AgCsF2 (space group Cmcm, orthorhombic) by r2SCAN => unit-cell volume 321.3 Å³, number of atoms in the cell 16
AlGdO3 (space group Imma, orthorhombic) by r2SCAN => cell volume (Z = 4) 206.0 Å³, volume per atom 10.30 Å³
Mn3Li4O7 (space group P-1, triclinic) by r2SCAN+U => unit-cell volume 248.4 Å³, number of atoms in the cell 28
BeCu2Cl4 (space group I-42m) by HSE03 => unit cell volume (Z = 2) 296.1 Å³
Zn2SiO4 (space group I-42m, tetragonal) by LDA => cell volume (Z = 2) 165.3 Å³
Sn3Nb2 (space group Cmce, orthorhombic) by r2SCAN => cell volume (40 atoms) 857.7 Å³
Mg (space group R-3m, rhombohedral) by r2SCAN => volume of the unit cell (hexagonal axes, 9 atoms) 202.2 Å³
MoCl (space group R-3m, rhombohedral) by r2SCAN+rVV10 => volume of the conventional unit cell (hexagonal axes, 12 atoms) 207.4 Å³
SnZnTeO6 (space group P-31c, trigonal) by r2SCAN => cell volume V 200.9 Å³, number of atoms in the cell 18
YCa2Te3 (space group P-3m1, trigonal) by r2SCAN => volume of the unit cell (12 atoms) 375.2 Å³
Sr5P4 (space group Cmce, orthorhombic) by r2SCAN+rVV10 => unit cell volume (Z = 4) 991.4 Å³
stannite ZnCu2GeSe4 by HSE06 => unit cell volume 353.4 Å³, number of atoms in the cell 16